First-principles data

formula  space group  theory  result
In₂Mg₃  R3̄m  r2SCAN  plasma energy 7.77 eV; rms Fermi velocity ⟨v_F²⟩^(1/2) 12.0 ×10⁵ m/s; bulk resistivity × electron mean free path 10.4 ×10⁻¹⁶ Ω m²; minimum plasma energy ħω_p 6.94 eV; largest principal value of ωp 8.15 eV; ρλ along the most favorable axis 9.67 ×10⁻¹⁶ Ω m²
BaCuGa  P2₁3  r2SCAN  plasma energy 1.72 eV; rms Fermi velocity ⟨v_F²⟩^(1/2) 3.59 ×10⁵ m/s; bulk resistivity × electron mean free path 63.3 ×10⁻¹⁶ Ω m²
Al₃Ca₇N₂  Cmmm  r2SCAN  plasma energy 3.05 eV; rms Fermi velocity ⟨v_F²⟩^(1/2) 4.38 ×10⁵ m/s; bulk resistivity × electron mean free path 24.1 ×10⁻¹⁶ Ω m²; minimum plasma energy ħω_p 2.43 eV; largest principal value of ωp 3.37 eV; ρλ along the most favorable axis 19.8 ×10⁻¹⁶ Ω m²
Ti₃VZn₂  Cmmm  r2SCAN  plasma energy 1.84 eV; rms Fermi velocity ⟨v_F²⟩^(1/2) 1.96 ×10⁵ m/s; bulk resistivity × electron mean free path 30.9 ×10⁻¹⁶ Ω m²; minimum plasma energy ħω_p 1.12 eV; largest principal value of ωp 2.15 eV; ρλ along the most favorable axis 23.3 ×10⁻¹⁶ Ω m²
Bi₂GaMg₄  P1  r2SCAN  plasma energy 2.01 eV; rms Fermi velocity ⟨v_F²⟩^(1/2) 4.82 ×10⁵ m/s; bulk resistivity × electron mean free path 65.5 ×10⁻¹⁶ Ω m²; minimum plasma energy ħω_p 1.32 eV; largest principal value of ωp 2.75 eV; ρλ along the most favorable axis 40.2 ×10⁻¹⁶ Ω m²
Ru2TaIn  P4/mmm  r2SCAN  plasma energy 2.03 eV; rms Fermi velocity ⟨v_F²⟩^(1/2) 2.94 ×10⁵ m/s; bulk resistivity × electron mean free path 43.2 ×10⁻¹⁶ Ω m²; minimum plasma energy ħω_p 1.07 eV; largest principal value of ωp 2.37 eV; ρλ along the most favorable axis 32.8 ×10⁻¹⁶ Ω m²
PrCuIn  P-62m  r2SCAN  plasma energy 2.84 eV; rms Fermi velocity ⟨v_F²⟩^(1/2) 3.40 ×10⁵ m/s; bulk resistivity × electron mean free path 22.3 ×10⁻¹⁶ Ω m²; minimum plasma energy ħω_p 2.25 eV; largest principal value of ωp 3.74 eV; ρλ along the most favorable axis 12.7 ×10⁻¹⁶ Ω m²
Mg₂Sr₂Zn₁₅  R3̄m  r2SCAN  plasma energy 4.71 eV; rms Fermi velocity ⟨v_F²⟩^(1/2) 6.51 ×10⁵ m/s; bulk resistivity × electron mean free path 15.6 ×10⁻¹⁶ Ω m²; minimum plasma energy ħω_p 4.46 eV; largest principal value of ωp 4.82 eV; ρλ along the most favorable axis 15.1 ×10⁻¹⁶ Ω m²